Calculated properties

When CdAsP (space group C2) (at 1.5 GPa) is calculated with DFT (PBEsol), the density of states N(E) averaged over approximately EF ± 0.2 eV is 0.316 states/eV per atom.
We ran r2SCAN meta-GGA on Ag2Al (space group P4/nmm) (remark: doubtful) and found that its density of states N(E) averaged over approximately EF ± 0.2 eV is 0.289 states/eV per atom.